Computed values

NbSi₂(0001) on In₄Sn₃O₁₂(001) by r²SCAN+rVV10 -> minimum interfacial distance 1.69 Å, interface dipole potential -1.30 eV
Rh₂P(100) on WS₂(0001) by r²SCAN+rVV10 -> minimum interfacial distance 2.27 Å, interface dipole potential 0.37 eV